Calculated properties

Compound & Symmetry & Method & Cell volume V (Z = 1) [Å³] \\
\hline
NbRuAl2 & P4/mmm & LDA & 57.89 \\